Calculated properties

[DFT (PBEsol)] orthorhombic HInO2 in #31: volume of the unit cell (8 atoms) = 79.56 Å³
[DFT (PBEsol)] LiNbO3-type zinc metatitanate in #161: volume of the unit cell (hexagonal axes) = 306.3 Å³, number of formula units Z = 6
[r2SCAN+rVV10] Pb7Bi4Se13 in C2/m: volume of the unit cell = 1398 Å³, number of formula units Z = 2
[PET-OMat-S (machine-learned potential)] In3AlN2P2 in Pm: volume of the unit cell = 170.7 Å³, number of atoms in the cell = 8
[PET-MAD-S 1.6 (machine-learned potential)] rhombohedral SnPb3S3Se in #160: volume of the unit cell (hexagonal axes) = 647.0 Å³, number of formula units Z = 3
[r2SCAN meta-GGA] Ba2Ag2S2Se in C2/m: volume of the unit cell (14 atoms) = 400.0 Å³
[DFT (PBEsol)] monoclinic WGeSi in #8: volume of the unit cell = 255.1 Å³, number of atoms in the cell = 18, volume per atom = 14.17 Å³
[r2SCAN meta-GGA] Cu2Sc3F15 in P2/m: volume of the unit cell (20 atoms) = 310.2 Å³
[r2SCAN+rVV10] rhombohedral potassium cadmium arsenide KCd4As3 in #166: volume of the unit cell (hexagonal axes, 24 atoms) = 620.2 Å³
[PBEsol, at 300 K with vibrations, on the crystal relaxed again in that] cubic GdB6 (gadolinium hexaboride) in #221: volume of the unit cell = 69.30 Å³, number of formula units Z = 1
[r2SCAN+U] Ni2O(O2) in R-3m: volume of the unit cell (hexagonal axes) = 140.2 Å³, number of formula units Z = 3
[DFT (PBEsol)] triclinic K4AsP3H4 in #1: volume of the unit cell (Z = 1) = 295.3 Å³
[LAK] trigonal BaCa2Bi2 intermetallic in #164: volume of the unit cell = 214.6 Å³, number of formula units Z = 1, volume per atom = 42.91 Å³
[r2SCAN meta-GGA] orthorhombic Mn5Co intermetallic in #65: volume of the unit cell = 163.6 Å³, number of atoms in the cell = 12, volume per atom = 13.63 Å³
[r2SCAN meta-GGA] tetragonal YNi2Sn2 intermetallic in #139: volume of the unit cell = 195.3 Å³, number of atoms in the cell = 10, volume per atom = 19.53 Å³
[DFT (PBEsol)] LaRhNiP2 in P4/nmm: volume of the unit cell = 155.8 Å³, number of atoms in the cell = 10
[r2SCAN+rVV10] triclinic In2O(PO4) in #2: volume of the unit cell (Z = 2) = 197.6 Å³
[DFT-LDA] Pb2MgSSe2 in Imm2: volume of the unit cell = 289.1 Å³, number of atoms in the cell = 12, volume per atom = 24.09 Å³
[HSE06 hybrid DFT] rhombohedral Cs3K3TeS2Se3 in #146: volume of the unit cell (hexagonal axes, Z = 3) = 1474 Å³
[BLYP] orthorhombic iridium nickel silicide IrNiSi2 in #25: volume of the unit cell (4 atoms) = 54.42 Å³, volume per atom = 13.60 Å³
[MACE-MPA-0 (machine-learned potential)] monoclinic hafnium vanadium selenide HfVSe4 in #14: volume of the unit cell (Z = 2) = 268.9 Å³, volume per atom = 22.41 Å³
[SevenNet-0 (machine-learned potential)] hexagonal MoNiCu intermetallic in #187: volume of the unit cell (Z = 1) = 38.45 Å³
[rVV10] orthorhombic hafnium gold bismuth antimonide Hf4Au4BiSb3 in #42: volume of the unit cell = 1181 Å³, number of atoms in the cell = 48
[PET-OMat-S (machine-learned potential)] rhombohedral ordered In0.6Ga0.4P0.4As0.6 in #160: volume of the unit cell (hexagonal axes) = 782.4 Å³, number of atoms in the cell = 30
[r2SCAN meta-GGA] tetragonal Mg2TiRh3 intermetallic in #123: volume of the unit cell (6 atoms) = 88.20 Å³, volume per atom = 14.70 Å³
[r2SCAN+U] monoclinic copper nickel oxide Cu3NiO6 in #12: volume of the unit cell = 202.0 Å³, number of atoms in the cell = 20
[DFT (PBEsol)] hexagonal YPd2Al intermetallic in #194: volume of the unit cell (8 atoms) = 146.1 Å³
[r2SCAN meta-GGA] monoclinic zinc molybdenum oxide Zn2MoO4 in #15: volume of the unit cell (28 atoms) = 371.9 Å³
[r2SCAN meta-GGA] tetragonal CaIn intermetallic in #139: volume of the unit cell = 451.8 Å³, number of atoms in the cell = 16
[BEEF-vdW] cubic NaLi3Cl3Br in #221: volume of the unit cell = 157.7 Å³, number of formula units Z = 1, volume per atom = 19.72 Å³
[DFT (PBEsol)] rhombohedral HgMn4S2Te3 in #160 (remark: not the ground state): volume of the unit cell (hexagonal axes) = 800.0 Å³, number of atoms in the cell = 30
[HISS] orthorhombic Co2C (dicobalt carbide) in #58: volume of the unit cell = 50.86 Å³, number of atoms in the cell = 6